compound & symmetry & functional & result \\
\hline
PtSn4 & Ccce, orthorhombic & r2SCAN meta-GGA & cell volume 479.0 Å³; number of formula units Z 4; volume per atom 23.95 Å³ \\
Li7Lu3Cu2As6 & P31m & r2SCAN meta-GGA & conventional cell volume 294.1 Å³; number of formula units Z 1 \\
NiPdIn4 & P4/mmm & LAK & unit cell volume (6 atoms) 133.9 Å³ \\
La8CoRh2 & C2/m, monoclinic & r2SCAN meta-GGA & unit cell volume (22 atoms) 693.4 Å³ \\
NbVO5 & Pmn2_1, orthorhombic & DFT (PBEsol) & volume of the conventional unit cell 181.7 Å³; number of formula units Z 2 \\
Sn4ZrS5Se5 & P3m1, trigonal & rVV10 & unit cell volume (Z = 1) 377.2 Å³ \\
Sb3GaN2As2 & Cmm2 & HSE06 hybrid DFT & conventional cell volume (16 atoms) 339.7 Å³; volume per atom 21.23 Å³ \\
YCu2 & Imma, orthorhombic & MS2 & unit cell volume (12 atoms) 209.3 Å³ \\